Calculated properties

Ca2Pd4GaSb3 (space group P-4m2) by r2SCAN meta-GGA => Pd 4d electron count per atom (filled states) 9.4, centroid of the occupied Pd 4d PDOS (E_F = 0) -3.46 eV, Ga 4s electron count per atom (filled states) 1.4, centroid of the occupied Ga 4s PDOS (E_F = 0) -6.32 eV, Ga 4p electron count per atom (filled states) 2.3, centroid of the occupied Ga 4p PDOS (E_F = 0) -3.08 eV
VAlAsO (space group P4/nmm) by r2SCAN meta-GGA => V 3d electron count per atom (filled states) 4.0, centroid of the occupied V 3d PDOS (E_F = 0) -1.46 eV, Al 3p electron count per atom (filled states) 1.0, centroid of the occupied Al 3p PDOS (E_F = 0) -6.49 eV, As 4s electron count per atom (filled states) 1.6, centroid of the occupied As 4s PDOS (E_F = 0) -10.87 eV
Mg6CuAg (space group I4/mmm) by r2SCAN meta-GGA => Cu 3d electron count per atom (filled states) 9.9, centroid of the occupied Cu 3d PDOS (E_F = 0) -3.17 eV, Ag 4d electron count per atom (filled states) 9.9, centroid of the occupied Ag 4d PDOS (E_F = 0) -5.73 eV
Ti3Ir2In3 (space group P-62m) by r2SCAN meta-GGA => In 5p electron count per atom (filled states) 2.4, centroid of the occupied In 5p PDOS (E_F = 0) -3.53 eV
Nb2Ru3In2 (space group R-3m) by r2SCAN meta-GGA => In 5p electron count per atom (filled states) 2.1, centroid of the occupied In 5p PDOS (E_F = 0) -3.09 eV
Au4InSi (space group P-1) by r2SCAN meta-GGA => Au 5d electron count per atom (filled states) 9.6, centroid of the occupied Au 5d PDOS (E_F = 0) -4.91 eV, In 5s electron count per atom (filled states) 1.4, centroid of the occupied In 5s PDOS (E_F = 0) -5.69 eV, In 5p electron count per atom (filled states) 2.1, centroid of the occupied In 5p PDOS (E_F = 0) -3.88 eV
C9H5O5Re (space group P-1) by r2SCAN+rVV10 => O 2p electron count per atom (filled states) 4.5, O 2p-band center vs. VBM (occupied states) -4.99 eV
Na5Li3Br8 (space group R-3m) by r2SCAN meta-GGA => Br 4p electron count per atom (filled states) 5.7, Br 4p-band center vs. VBM (occupied states) -0.99 eV